{"formula": "La2ZrTe5", "sg": "Pnma, No. 62", "xc": "r2SCAN+rVV10", "conventional cell volume [Å³]": 985.3, "number of formula units Z": 4, "volume per atom [Å³]": 30.79}
{"formula": "Na5H7Se4O18", "sg": "P-1", "xc": "PET-OMat-S+D3(BJ) (machine-learned potential)", "conventional cell volume [Å³]": 405.0, "number of atoms in the cell": 34, "volume per atom [Å³]": 11.91}
{"formula": "NbTiCN", "sg": "R3m, No. 160", "xc": "TM", "conventional cell volume (hexagonal axes) [Å³]": 124.5, "number of atoms in the cell": 12}
{"formula": "ZrPtS2Te2", "sg": "Pm, No. 6", "xc": "rev-vdW-DF2", "conventional cell volume (6 atoms) [Å³]": 143.6}
{"formula": "Hf3TaCN3", "sg": "Pmmm, No. 47", "xc": "LDA", "conventional cell volume [Å³]": 88.67, "number of formula units Z": 1, "volume per atom [Å³]": 11.08}
{"formula": "Cd7HgTe8", "sg": "P3m1, No. 156", "xc": "Stillinger-Weber (force field)", "conventional cell volume [Å³]": 543.1, "number of formula units Z": 1}
{"formula": "Zn(OH)F", "sg": "Pmn21, No. 31", "xc": "r2SCAN+rVV10", "conventional cell volume [Å³]": 71.04, "number of formula units Z": 2}
{"formula": "TiMo5Pt2", "sg": "P-4m2, No. 115", "xc": "PET-OMat-S (machine-learned potential)", "conventional cell volume [Å³]": 125.5, "number of formula units Z": 1}
{"formula": "LiMg2Ga", "sg": "Fm-3m, No. 225", "xc": "PET-OMAD-S (machine-learned potential)", "conventional cell volume [Å³]": 288.3, "number of atoms in the cell": 16, "volume per atom [Å³]": 18.02}
{"formula": "CrRhPdPt", "sg": "P4mm", "xc": "r²SCAN", "conventional cell volume [Å³]": 56.96, "number of formula units Z": 1}
{"formula": "Ra2SrSe3", "sg": "P-3m1, No. 164", "xc": "r2SCAN+rVV10", "conventional cell volume [Å³]": 217.4, "number of atoms in the cell": 6}
{"formula": "half-Heusler IrMnSb", "sg": "F-43m", "xc": "GGA-PBEsol", "conventional cell volume (12 atoms) [Å³]": 219.3}
{"formula": "FeCo3Si8", "sg": "Pm-3m, No. 221", "xc": "r²SCAN", "conventional cell volume [Å³]": 150.8, "number of formula units Z": 1}
{"formula": "InGaAlP3", "sg": "P63mc, No. 186", "xc": "r²SCAN", "conventional cell volume [Å³]": 265.5, "number of formula units Z": 2}
{"formula": "Sr2LaPt", "sg": "P4/nmm, No. 129", "xc": "r²SCAN", "conventional cell volume (Z = 2) [Å³]": 332.2}
{"formula": "AuCu2NiSn2", "sg": "C2/m, No. 12", "xc": "r²SCAN", "conventional cell volume (24 atoms) [Å³]": 390.9}